First-principles data

crystal	space group	method	result
Ta3Nb2Ir	Cmmm	DFT-r2SCAN	mean Ta Bader volume 16.3 Å^3; mean Nb Bader volume 16.1 Å^3; mean Ir Bader volume 22.1 Å^3
Y4InSnN2	P-6m2	DFT-r2SCAN	mean Y Bader volume 15.8 Å^3; mean In Bader volume 36.3 Å^3; mean Sn Bader volume 35.1 Å^3; mean N Bader volume 16.7 Å^3
Cs2NaIrH6	P-3m1	DFT-r2SCAN	mean Cs Bader volume 42.0 Å^3; mean Na Bader volume 10.6 Å^3; mean Ir Bader volume 20.5 Å^3; mean H Bader volume 12.2 Å^3
VSb(PO4)2	P2_1/m	r2SCAN+U	mean V Bader volume 8.4 Å^3; mean Sb Bader volume 18.0 Å^3; mean P Bader volume 2.8 Å^3; mean O Bader volume 14.9 Å^3
HfRhPdCu	F-43m	DFT-r2SCAN	mean Hf Bader volume 12.3 Å^3; mean Rh Bader volume 18.3 Å^3; mean Pd Bader volume 17.6 Å^3; mean Cu Bader volume 12.3 Å^3
CaInGaO4	Cmcm	DFT-r2SCAN	mean Ca Bader volume 11.6 Å^3; mean In Bader volume 14.7 Å^3; mean Ga Bader volume 9.0 Å^3; mean O Bader volume 15.3 Å^3
Y4SiPTe2	P2/m	r2SCAN+rVV10	mean Y Bader volume 16.2 Å^3; mean Si Bader volume 34.6 Å^3; mean P Bader volume 32.4 Å^3; mean Te Bader volume 39.8 Å^3
BaCu2Al9	I4_1/amd	DFT-r2SCAN	mean Ba Bader volume 24.7 Å^3; mean Cu Bader volume 20.2 Å^3; mean Al Bader volume 16.2 Å^3
Pt3Au5	Cmmm	DFT-r2SCAN	mean Pt Bader volume 16.8 Å^3; mean Au Bader volume 16.5 Å^3
Zn2MoO4(SeO3)	P2_1	DFT-r2SCAN	mean Zn Bader volume 9.8 Å^3; mean Mo Bader volume 10.8 Å^3; mean Se Bader volume 15.4 Å^3; mean O Bader volume 15.3 Å^3
Fe2PdCl8	C2/m	r2SCAN+U+rVV10	mean Fe Bader volume 11.3 Å^3; mean Pd Bader volume 17.4 Å^3; mean Cl Bader volume 30.8 Å^3
VMnNi2	P4/mmm	DFT-r2SCAN	mean V Bader volume 9.9 Å^3; mean Mn Bader volume 11.3 Å^3; mean Ni Bader volume 12.8 Å^3